Simulation summary

crystal & symmetry & method & remark & density of states within about 0.2 eV of the Fermi level [states/eV per atom] & mean Fermi velocity [10⁵ m/s] \\
\hline
LaSb & P4/mmm & PBEsol+D3 & doubtful & 0.470 & 4.001 \\